When Cu2GeTe2S (space group Cc) is calculated with r2SCAN+rVV10, the unit cell volume (24 atoms) is 562.1 Å³.
We ran DFT (LDA) on Ca2BiI (space group R-3m) and found that its unit cell volume (hexagonal axes, 12 atoms) is 391.5 Å³.
When ZrNbRe2 (space group P4/mmm) is calculated with DFT (LDA), the unit cell volume (Z = 1) is 65.60 Å³.
When Cr3Al2B (space group P4_132) is calculated with DFT-PBE, the unit cell volume is 280.1 Å³, the number of formula units Z is 4 and the volume per atom is 11.67 Å³.